{"formula": "SrNi4Ga2", "sg": "I4/mcm", "xc": "DFT (r2SCAN)", "electron occupation of the 3d subshell per nickel atom": 8.9, "occupied Ni 3d band centre relative to E_F [eV]": -1.77, "electron occupation of the 4s subshell per gallium atom": 1.4, "occupied Ga 4s band centre relative to E_F [eV]": -7.02, "electron occupation of the 4p subshell per gallium atom": 2.6, "occupied Ga 4p band centre relative to E_F [eV]": -3.18}